Task: estimate the DFT-LDA result for AlCuNiTi [F-43m].
Answer: electronic density of states near the Fermi level (within about 0.2 eV) 0.518 states/eV per atom and average vF 3.148 10⁵ m/s

Task: estimate the rVV10 result for the point defect N_S (6-fold site) in PbS₂Sn [R3m] (sublattice concentration 1/14).
Answer: substitutional energy 3.23 eV

Task: estimate the r²SCAN+rVV10 result for the ScNiSb(110)/AlSb(110) interface.
Answer: interface separation energy 2.03 J/m2, shortest film–substrate distance 2.61 Å and interfacial dipole -0.142 eV

Q: What does r²SCAN+U give for F₇MnTlZr [Cmcm]?
A: The a-axis electron effective mass is 1.0 m0, the me* along c is 2.1 m0 and the electron effective mass along b is 2.4 m0.

Task: estimate the DFT-LDA result for the (0001) facet of Co₂Y₃ [P-3m1] (11.6 Å thick film).
Answer: electronic density of states near the Fermi level (within about 0.2 eV) 0.718 states/eV per atom

Task: estimate the r2SCAN meta-GGA result for I₆K₂O₁₈Zr [R-3] (evaluated at temperature T = 600 K).
Answer: median mean free path of heat-carrying phonons 4.6 nm, median group velocity vg of the heat carriers 1.9 km/s and median relaxation time of heat-carrying phonons 2.1 ps

Q: What does HSE06 with spin–orbit coupling give for free carriers (electrons) in alumina [C2/m]?
A: The S at carrier concentration 1e+18 cm⁻³ and T = 300 K is -383 μV K⁻¹, the S at carrier concentration 1e+19 cm⁻³ and T = 300 K is -194 μV K⁻¹ and the S at carrier concentration 1e+20 cm⁻³ and T = 300 K is -59 μV K⁻¹.

Q: What does r²SCAN+U give for the (100) surface of InMoO4 [P21/c] (ending in O over Mo)?
A: The O surface-atom displacement along the outward normal, referenced to the slab center is 0.68 Å.

Q: What does r²SCAN+U+rVV10 give for AgBr₆MoNa [P-31c]?
A: The ab-plane hole mass is 2.8 m0 and the hole effective mass along the c axis is 1.0 m0.

Task: estimate the r2SCAN meta-GGA result for Mg₄N₁₂P₆Te [I-43m].
Answer: phonon free energy at 50 K 104 meV atom⁻¹, phonon free energy at 100 K 103 meV atom⁻¹, phonon free energy at 200 K 98 meV atom⁻¹, phonon free energy at 298 K 88 meV atom⁻¹, phonon free energy at 600 K 27 meV atom⁻¹ and phonon free energy at 1000 K -103 meV atom⁻¹

Task: estimate the r2SCAN meta-GGA result for AlSc₄Zn₃ [R-3m].
Answer: bulk modulus B 82 GPa

Task: estimate the r²SCAN with HSE06 band edges result for interstitial W in CaWO4 [I41/a] (remark: further charges may be stable).
Answer: transition level (4+/3+) above Ev 2.09 eV, transition level (4+/3+) below Ec 3.59 eV, triple donor level (3+/2+) above Ev 2.33 eV, triple donor level (3+/2+) below Ec 3.36 eV, double donor level (2+/+) above Ev 3.43 eV and double donor level (2+/+) below Ec 2.25 eV

Task: estimate the r2SCAN meta-GGA result for BaPt2In [R-3m].
Answer: volume 25.9 Å³/atom

Q: What does HSE06 with spin–orbit coupling give for valence-band holes in ordered BeSiAs₁.₅P₀.₅ [C2]?
A: The max. power factor/τ (Seebeck magnitude ≥ 100 μV/K, T = 300 K) is 8.8 ×10¹⁰ W/(m K² s) and the max. power factor/τ (Seebeck magnitude ≥ 100 μV/K, T = 600 K) is 35 ×10¹⁰ W/(m K² s).

Q: What does r²SCAN+rVV10 give for Cu₂Fr₂Te₄V [C222]?
A: The francium electric field gradient (Vzz) is -13.6 ×10²¹ V/m², the ηQ(Fr) is 0.05, the vanadium electric field gradient (Vzz) is 1.21 ×10²¹ V/m², the ηQ(V) is 0.11, the magnitude of the V quadrupole coupling constant is 1.52 MHz and the highest pure quadrupole resonance frequency of vanadium is 0.325 MHz.

Q: What does r2SCAN meta-GGA give for Ir₂LaTa₂ [I4/mmm]?
A: The ε2^inter(3 eV) is 11 and the ε2^inter(5 eV) is 12.

Q: What does HSE06 with spin–orbit coupling give for Ca2ZnBi2 [Cmc21]?
A: The undoped thermopower at 300 K with ∇T along c is 29 μV K⁻¹, the undoped thermopower at 600 K with ∇T along c is 43 μV K⁻¹ and the undoped thermopower at 900 K with ∇T along c is 49 μV K⁻¹.

Q: What does HSE06 with spin–orbit coupling give for C₂Na₂Pt [P-3m1]?
A: The intrinsic σ/τ along the a axis at 300 K is 1.3e-05 ×10¹⁸ per Ω m s, the intrinsic σ/τ along the a axis at 600 K is 0.016 ×10¹⁸ per Ω m s, the intrinsic σ/τ along the a axis at 900 K is 0.22 ×10¹⁸ per Ω m s, the σc/τ (undoped, 300 K) is 6.1e-05 ×10¹⁸ per Ω m s, the σc/τ (undoped, 600 K) is 0.078 ×10¹⁸ per Ω m s and the σc/τ (undoped, 900 K) is 1.1 ×10¹⁸ per Ω m s.

Q: What does HSE06 hybrid DFT give for InK₂LiP₂ [Ibam]?
A: The computed smallest direct gap is 2.11 eV and the computed SOC-corrected band gap is 2.07 eV.

Q: What does r2SCAN meta-GGA give for CdSO₄·H₂O [P2₁/c]?
A: The computed smallest direct gap is 4.39 eV.

Task: estimate the HSE06 hybrid DFT result for the point defect Pb_Al in ordered Ga₀.₇₅Al₀.₂₅P₀.₇₅As₀.₂₅ [Pmm2] (sublattice concentration 1/4).
Answer: computed width of the largest electronic gap close to EF 1.020 eV and computed energy gap between occupied and unoccupied states 0.000 eV

Q: What does r2SCAN meta-GGA give for Bi₂Ca₄O₉ [P-3c1]?
A: The mass-specific heat capacity at 300 K is 0.426 kJ/(kg K).

Q: What does r2SCAN meta-GGA give for NiAs-type chromium monotelluride [P6₃/mmc]?
A: The chromium electric field gradient (Vzz) is -0.15 ×10²¹ V/m², the ηQ(Cr) is 0.00, the magnitude of the Cr quadrupole coupling constant is 0.559 MHz, the highest pure quadrupole resonance frequency of chromium is 0.279 MHz, the tellurium electric field gradient (Vzz) is -3.18 ×10²¹ V/m² and the ηQ(Te) is 0.00.

Task: estimate the DD-RSH-CAM result for Sr3Ga3Ge2TaO14 [P321].
Answer: computed band gap Eg 7.37 eV

Q: What does r2SCAN meta-GGA give for the (110) facet of In₃Th [Pm-3m] (half a plane of In termination above ThIn)?
A: The surface formation energy is 1.02 J/m2.

Q: What does r²SCAN+rVV10 give for AsBr₅Cl₆ [P-1]?
A: The electron effective mass at 18° from the normal to the ac plane is 1.0 m0, the me* (16° from [001]) is 1.9 m0 and the effective electron mass at 17° to the a* axis is 3.4 m0.

Q: What does r2SCAN meta-GGA give for Ga₄LaTi₂ [I4/mmm]?
A: The Curie-Weiss temperature θCW is 261 K and the max. magnon speed is 32 km/s.

Q: What does r²SCAN+rVV10 with HSE06 band edges give for Sn on In's site in Ag2In2Te3S [C2]?
A: The no. of unpaired electrons for defect charge +1 is 0.00, the no. of unpaired electrons for defect charge 0 is 1 and the no. of unpaired electrons for defect charge -1 is 0.00.

Q: What does r²SCAN+rVV10 and r²SCAN give for CuInSiTe₄ [I-4]?
A: The Fröhlich coupling constant α for holes is 0.319, the E_bind of the hole polaron is 6.4 meV, the hole polaron effective mass is 0.50 m0 and the mean energy of the longitudinal polar phonons is 20 meV.

Q: What does r²SCAN+U give for a configurationally random alloy of NiₓMg₁₋ₓMoO₄ (x = 0.625) [P2/c]?
A: The formation energy per atom is -1.99 eV per atom.

Task: estimate the r²SCAN with HSE06 band edges result for O vacancy in GaAl3O6 [R-3] (site 18f at 0.0 0.31 0.13) (remark: further charges may be stable).
Answer: double donor level (2+/+) above Ev 3.60 eV, double donor level (2+/+) below Ec 3.28 eV, donor level (+/0) above Ev 4.05 eV and donor level (+/0) below Ec 2.83 eV

Q: What does HSE06 hybrid DFT give for MgZn5Se6 [Cm]?
A: The effective mass of electrons is 0.14 m0.